DFT results

When ZrSe3 on WS2 is calculated with r²SCAN+rVV10 with HSE06 band edges, the barrier height for electrons going from the bottom layer to the top layer is -0.796 eV.

We ran r²SCAN+SOC on F5 K1 Pd1 in No. 15 and found that its SOC-induced valence-band spin splitting is 0.00 meV, its valence-band spin-splitting coefficient α is 0.00 eV Å, its conduction-band spin splitting Δ_c is 0.00 meV and its conduction-band spin-splitting constant α is 0.00 eV Å.

When spinel MgCr2O4 is calculated with BEEF-vdW, the local spin moment on Cr is 2.42 μ_B. Experiment gives it an ordered moment of 2.63 μB (for Cr, 4.2 K).

When C4 N1 O3 Ti8 in No. 166 is calculated with r²SCAN, the position of the reflectivity dip is 420 nm and the reflectivity at the dip is 27 %.

When Ga2 Mg1 Se1 Te3 in No. 1 is calculated with r²SCAN+rVV10 and r²SCAN, the frequency ω of the strongest infrared-active mode is 250 cm⁻¹, the integrated intensity of the strongest infrared absorption band is 246 km/mol, the ΣI_IR is 1466 km/mol and the highest infrared-active longitudinal optical mode frequency is 292 cm⁻¹.

When Al1 Mo4 in No. 87 is calculated with PBEsol, the volume per atom is 15.1 Å³ per atom.

When CdSiAs2 in P-4m2 is calculated with r²SCAN, the lowest Γ-point phonon frequency excluding acoustic modes (imaginary reported as negative) is 54.60 cm⁻¹, the lattice thermal conductivity (κ_xx + κ_yy + κ_zz)/3 at 300 K is 10.43 W/m-K, the 300 K lattice thermal conductivity (LTC) transverse to the c axis is 11.99 W/m-K, the lattice thermal conductivity κ_L along c at 300 K is 7.313 W/m-K and the orientation-averaged phonon thermal conductivity at 300 K for isotopically pure material is 10.68 W/m-K.

We ran r²SCAN on CrPt6Cu in P4/mmm (P4/mmm order with 67% unlike pairs) (remark: doubtful) and found that its magnetic moment per atom is 0.35 μB/atom.